Calculated properties

monoclinic BaAsBr (Cc) by PBEsol -> cell volume 398.5 Å³, number of atoms in the cell 12
stannite Ag2ZnSnTe4 by PBEsol -> unit cell volume 496.3 Å³, number of atoms in the cell 16, volume per atom 31.02 Å³
hexagonal ZnS (P63/mmc) by r2SCAN+D3(BJ) -> volume of the conventional unit cell (4 atoms) 64.47 Å³
triclinic BaB2SiSe6 (P1) by HSE06 -> volume of the conventional unit cell (Z = 1) 227.6 Å³, volume per atom 22.76 Å³
monoclinic MoSSe (Cm) by PBE+D3(BJ) -> cell volume (Z = 8) 444.8 Å³
orthorhombic Bi2Se2IBr (Pmn21) by MS2 (remark: doubtful: it relaxed to a cell whose proportions differ from the given one's by over 8%) -> unit cell volume (12 atoms) 397.2 Å³
TiPd3Zn2 (P4/mmm) by r2SCAN -> volume of the conventional unit cell (Z = 1) 86.53 Å³
tetragonal BaRh2Ge2 (I4/mmm) by PET-OMAD-S (machine-learned potential) -> volume of the conventional unit cell (Z = 2) 205.0 Å³
rhombohedral Ti2Co3Al (R-3m) by SevenNet-l3i5 (machine-learned potential) -> cell volume (hexagonal axes, Z = 3) 231.6 Å³, volume per atom 12.87 Å³
orthorhombic Mn2InB2 (Cmmm) by HSE06 -> volume of the conventional unit cell (Z = 2) 101.6 Å³, volume per atom 10.16 Å³
tetragonal ZrGeSb (P4/nmm) by r2SCAN+rVV10 -> conventional cell volume (6 atoms) 125.8 Å³
rhombohedral Y3O (R-3c) by r2SCAN+rVV10 -> volume of the unit cell (hexagonal axes, 24 atoms) 553.2 Å³